First-principles data

Sc$_2$TiAuO in P4/mmm, No. 123 was studied in r²SCAN, where its elastic constant C$_{11}$ equals 252 GPa, its elastic constant C$_{12}$ equals 75.0 GPa, its elastic constant C$_{13}$ equals 84.1 GPa, its elastic constant C$_{33}$ equals 254 GPa, its elastic constant C$_{44}$ equals 65.2 GPa and its elastic constant C$_{66}$ equals 89.6 GPa.

Within HSE, an Al atom occupying a B lattice site in hexagonal BN (remark: some electrons of Al_B(-2) may be the host's own) is found to have a (0/2-) CTL above the VBM of 5.18 eV and a (0/2-) CTL below the CBM of 0.38 eV.

amorphous Sb27Ge14Te59 was studied in r2SCAN with HSE06's shift (remark: a learned potential made the glass), where its n at 1550 nm equals 4.994.

Within GGA-PBEsol, Cd$_2$La$_2$Sb$_2$N in I4/mmm, No. 139 is found to have a lowest zone-centre optic mode frequency (negative when imaginary) of 44.37 cm^-1.

Within r2SCAN+U, MnPtPuO6 in C2/c is found to have a Mn-projected spin moment magnitude from a calculation with spin-orbit coupling of 3.44 Bohr magnetons, a Pu-projected spin moment magnitude from a calculation with spin-orbit coupling of 2.67 Bohr magnetons and a total spin magnetic moment with spin-orbit coupling of 6.85 μB per formula unit.

Within HSE, hafnon (HfSiO$_4$) (uniaxial strain ε = -1% along [001]) (remark: doubtful: two programs disagree under PBEsol) is found to have an electron effective mass m* of 2.98 m₀.

LaIr$_2$Ge$_2$ in P4/nmm, No. 129 was studied in r²SCAN, where its pressure dependence ∂ν$_i$/∂P of the highest-frequency vibration equals 3.4 cm-1/GPa, its γ$_i$ of the highest-frequency mode equals 2.09, its minimum mode Grüneisen parameter γ$_{min}$ (ω ≥ 50 cm-1) equals 0.3 and its volumetric elastic modulus equals 162 GPa.

The (010) surface of Fe5NiAl6 in Cmmm (12.1 Å film) was studied in MS-PBEl, where its net magnetic moment μ equals 0.46 μB per atom.

Within r²SCAN, NaInW$_2$O$_8$ in P2/c, No. 13 (T/K = 600) is found to have a 50% quantile of the κ$_L$-weighted phonon frequency distribution for a 100 nm grain size of 63 cm^-1 and a 90% quantile of the κ$_L$-weighted phonon frequency distribution for a 100 nm grain size of 317 cm^-1.

Pd$_2$CuIn in P4/mmm, No. 123 was studied in r²SCAN, where its main component V$_{zz}$ of the EFG tensor at Pd equals -6.12 ×10²¹ V/m², its EFG asymmetry parameter η at the Pd site equals 0.84, its absolute value of eQV_zz/h at the palladium nucleus equals 97.7 MHz, its highest ν$_{NQR}$(Pd) equals 26.5 MHz, its main component V$_{zz}$ of the EFG tensor at Cu equals -2.84 ×10²¹ V/m² and its EFG asymmetry parameter η at the Cu site equals 0.00.

A (110) slab of Ta$_3$Nb$_5$ in P4/mmm, No. 123 (Ta$_3$Nb$_5$ termination above Ta$_3$Nb$_5$) was studied in r²SCAN, where its work function Φ equals 4.65 eV.

A F atom occupying an O lattice site next to an O-site vacancy in bixbyite Y$_2$O$_3$ was studied in r²SCAN (remark: F_O–v_O(-1) has rearranged away from the named sites), where its pair binding energy for F$_{O}^{-}$ + V$_{O}^{0}$ -> (F$_{O}$–V$_{O}$)$^{-}$ (> 0 is attractive) equals 0.05 eV.

Within HSE, EuRb2P4O12 in I-4 is found to have a calculated band gap E$_g$ of 2.89 eV.

In$_4$AlGaF$_{12}$ in C2/m, No. 12 was studied in PET-MAD-S 1.6 (machine-learned potential), where its B$_0$ equals 62 GPa.

Gd2Si2O7 in C2/m (at 10 GPa) was studied in rigid-ion Morse (force field) (remark: without LO-TO splitting), where its maximum zone-center phonon frequency (no LO-TO splitting) equals 1035 cm^-1.

amorphous As23Se66Te11 was studied in r²SCAN (remark: a learned potential made the glass), where its static relative permittivity equals 11.408.

Within r²SCAN, La$_2$InTe in Cmcm, No. 63 is found to have a calculated density of 6.38 g/cc, a ΔE vs. competing phases of 7 meV atom⁻¹, an E$_{coh}$ per atom of 4.39 eV/atom and a density of states at the Fermi level of 0.61 per eV per atom.

Within HSE06+TS (on r2SCAN+rVV10's structures), tellurantimony (Sb$_2$Te$_3$) (scheme: MBD-FI, parts: layers) is found to have an exfoliation energy per unit area (HSE06+TS-vdW) of 17.0 meV/Å².

Al on Zn's site in Ag2Zn3F8 in C2/m (site 2a at 0 0 0) was studied in HSE, where its (+/0) CTL above the VBM equals 3.48 eV and its (+/0) CTL below the CBM equals 0.12 eV.

C$_4$H$_6$O$_2$Se$_2$ in P$\bar{1}$, No. 2 (lattice fixed to that of C$_4$H$_6$O$_2$S$_2$) was studied in HSE06+D3 (remark: doubtful), where its hole effective mass m$_h$* harmonically averaged over directions equals 2.705 m₀.

BaMg$_2$Zn$_2$ in I4/mmm, No. 139 was studied in r²SCAN, where its imaginary part of the interband dielectric function at 0.5 eV equals 68, its imaginary part of the interband dielectric function at 0.75 eV equals 31, its imaginary part of the interband dielectric function at 1 eV equals 18, its imaginary part of the interband dielectric function at 1.25 eV equals 13, its imaginary part of the interband dielectric function at 1.5 eV equals 17 and its imaginary part of the interband dielectric function at 2 eV equals 14.

Within PBEsol+U, NiCoTeO$_6$ in P4$_2$nm, No. 102 is found to have an elastic constant C$_{11}$ of 254 GPa, an elastic constant C$_{12}$ of 181 GPa, an elastic constant C$_{13}$ of 139 GPa, an elastic constant C$_{33}$ of 417 GPa, an elastic constant C$_{44}$ of 103 GPa and an elastic constant C$_{66}$ of 188 GPa.

Within GLLB-SC, InVO$_4$ in Cmcm, No. 63 (+1.5% (100) biaxial strain, out-of-plane dimension fixed) is found to have a calculated lowest direct band-gap energy E$_{dir}$ of 4.978 eV.

Within r²SCAN, Na3HO in P21/m is found to have an energy above the convex hull of 69 meV atom⁻¹, an E$_{coh}$ per atom of 2.54 eV/atom and a calculated density of 2.01 g/cc.

Within HSE, K4Mg2ZrTiSi4 in P-42m is found to have a calculated band gap E$_g$ of 0.71 eV.

Within r²SCAN, MgNb$_2$C in P6$_3$/mmc, No. 194 is found to have an abs. cross section per particle volume (small sphere in water, 400–700 nm) of 17 μm²/μm³ and an abs. cross section per particle volume (small sphere in water, 700–1350 nm) of 5.5 μm²/μm³.

Within HSE, Ca2BiVO6 in Cmc21 is found to have a calculated band gap E$_g$ of 4.21 eV.

A (001) slab of Ag$_2$Te$_3$S in Cc, No. 9 (a half-occupied layer of Te termination above Ag) was studied in r2SCAN+rVV10, where its work function Φ equals 4.66 eV.

LaPtSn$_3$ in I4mm, No. 107 was studied in GGA-PBEsol, where its lowest zone-centre optic mode frequency (negative when imaginary) equals 49.69 cm^-1.

the orthorhombic Cs$_2$S(001)/tetragonal AgGaS$_2$(110) interface was studied in r2SCAN+rVV10, where its W$_{sep}$ equals 0.697 J m-2, its shortest distance across the interface equals 2.20 angstrom and its interface dipole (ID) equals -2.80 eV.

A Mg atom occupying an Al lattice site next to a La-site vacancy in rhombohedral perovskite LaAlO$_3$ was studied in PBE0 (remark: the host may rearrange around Mg_Al–v_La(0)), where its pair binding energy for Mg$_{Al}^{0}$ + V$_{La}^{0}$ -> (Mg$_{Al}$–V$_{La}$)$^{0}$ (> 0 is attractive) equals 1.43 eV.

SrSnF$_6$ in R$\bar{3}$, No. 148 was studied in r²SCAN, where its basal-plane hole effective mass equals 17 m₀ and its c-axis hole effective mass equals 17 m₀.